DFT-r2SCAN gives Eu$_3$SiO$_5$ in P6$_3$mc, #186 a theoretical density of 6.73 g cm⁻³ and a cohesive energy E$_c$ of 5.97 eV per atom.
DFT-PBEsol predicts that beta′-MgAg has a square-wire resistivity ρ (w = 8 nm, T = 300 K) of 12.8 micro-ohm cm.